DFT results

r²SCAN+rVV10 predicts that Ba3OTe2 in Pnma (at 300 K) has a 100 × F_cubic/F_harmonic at classical thermal displacements of 19, a four-phonon percentage of the total scattering rate of heat-carrying phonons of 7 and a coherences' conductivity κC as a percentage of total lattice thermal conductivity of 11.

DFT-HSE06 predicts that Sc9Hf2Zr in Immm (-1.5% uniaxial strain along [010]) has a calculated energy band gap of 0.0 eV.

DFT-r2SCAN predicts that PrCrO3 in Pnma has an antiferromagnetic ordering temperature in the absence of 4f moments of 186 K, a mean-field ordering temperature excluding 4f moments of 260 K, a Weiss constant θ without 4f-electron moments of -279 K, a magnon band width of 47 meV and a maximum spin-wave velocity of 16 km/s.

isotropic Eliashberg theory in r²SCAN gives V4CP3 in P63/mmc (spin-orbit: if heavy) a r2SCAN superconducting transition temperature from isotropic Eliashberg theory including any spin-orbit correction of 0.0 K.

r²SCAN + spin-orbit coupling predicts that valence-band holes in ZnInGaSe3S in P1 has a maximum power factor divided by relaxation time at 300 K of 12 ×10¹⁰ W/(m K² s), a maximum power factor divided by relaxation time at 600 K of 33 ×10¹⁰ W/(m K² s) and a maximum power factor divided by relaxation time at 900 K of 51 ×10¹⁰ W/(m K² s).

r²SCAN+rVV10 shifted to the HSE06 gap predicts that Tl2TmYSe4 in P2/m (remark: 4f levels left out) has a calculated absorption onset relative to the band gap of 1.38 eV, a threshold energy for direct absorption of 10 per micrometer of 3.46 eV, a 589 nm absorption coefficient due to k-conserving transitions of 0.0082 per μm and an ideal PCE at 0.5 μm absorber thickness (direct transitions only) of 2.8 %.

DFT-r2SCAN predicts that TiV3Zn2C2 in P3m1 has a second-order elastic constant C11 of 315 GPa, a second-order elastic constant C12 of 80.6 GPa, a second-order elastic constant C13 of 97.9 GPa, a second-order elastic constant C33 of 268 GPa, a second-order elastic constant C44 of 98.1 GPa and a second-order elastic constant C14 of -3.6 GPa.

DFT-r2SCAN gives Ru2AlSn in P4/mmm a ⟨V_Bader⟩(Ru) of 19.5 Å^3, a ⟨V_Bader⟩(Al) of 5.9 Å^3 and a ⟨V_Bader⟩(Sn) of 14.4 Å^3.

DFT-r2SCAN predicts that Ti2NbP in Cmcm has a second-order elastic constant C11 of 283 GPa, a second-order elastic constant C12 of 91.9 GPa, a second-order elastic constant C13 of 128 GPa, a second-order elastic constant C22 of 316 GPa, a second-order elastic constant C23 of 115 GPa and a second-order elastic constant C33 of 289 GPa.

PET-OMat-S+D3(BJ) (machine-learned potential) gives a sheet of InSe2 in C2/m (3 layers) a cleaving energy of 0.4 J/m^2.

DFT-r2SCAN gives CdMn5Al4As4Se6 in R3m an E_form of -0.8 eV atom⁻¹.

DFT-r2SCAN predicts that Ba5(BO3)3Cl in C2221 has a bulk/shear modulus ratio of 2.85, a longitudinal sound velocity of 4.54 km/s, a shear sound velocity of 2.22 km/s, an average elastic wave velocity vm of 2.49 km/s, a Debye temperature of 287 K and a minimum lattice contribution to the thermal conductivity of 0.75 W/m·K.